DFT results

Task: estimate the r2SCAN meta-GGA result for CrMoAu₁₀ [C2/m].
Answer: average distance between Cr and its 12 nearest neighbours 2.906 Å and average distance between Mo and its 12 nearest neighbours 2.896 Å

Task: estimate the r²SCAN+U result for CuMg₁₄NiO₁₆ [Pmmm].
Answer: copper electric field gradient (Vzz) 23.3 ×10²¹ V/m², copper electric field gradient (EFG) asymmetry parameter 0.64, Cu quadrupolar coupling magnitude 124 MHz, position of the highest-frequency peak in the copper NQR spectrum 66.1 MHz, nickel electric field gradient (Vzz) -3.33 ×10²¹ V/m² and nickel electric field gradient (EFG) asymmetry parameter 0.20

Q: What does r²SCAN+rVV10 give for the CuBe₂BS₄(120) surface [Pmn2₁]?
A: The γ_surf is 0.75 J/m^2.

Q: What does DFT (PBEsol) give for CdSb₂ [I4₁22]?
A: The V/N is 30.6 Å³ per atom.